Computed values

Compound & Symmetry & Functional & Result \\
\hline
Na$_6$ZnGe$_2$ & C2/m & r2SCAN & unit cell volume 443.4 Å³; number of atoms in the cell 18 \\
WMn$_2$Pt & P4/mmm & LDA & unit cell volume (Z = 1) 50.45 Å³; volume per atom 12.61 Å³ \\
CsNiI3 & P63/mmc & r²SCAN+rVV10 & unit cell volume 365.8 Å³; number of formula units Z 2 \\
NaNCO & R3m & SCAN & unit cell volume (hexagonal axes) 162.2 Å³; number of atoms in the cell 12 \\